[r2SCAN and r2SCAN+rVV10] chalcopyrite lithium indium telluride (space group I-42d, no. 122) (remark: signs depend on the cell's orientation): electronic EO coefficient r63^el = -4.63 pm/V, electronic EO coefficient r41^el = -4.35 pm/V
[r²SCAN] CeHf7O16 (space group P1, no. 1) (remark: signs depend on the cell's orientation): electronic EO coefficient r32^el = -0.62 pm/V, electronic EO coefficient r31^el = -0.51 pm/V, electronic EO coefficient r61^el = 0.81 pm/V, electronic EO coefficient r12^el = 0.84 pm/V, electronic EO coefficient r62^el = 0.47 pm/V, electronic EO coefficient r43^el = -0.61 pm/V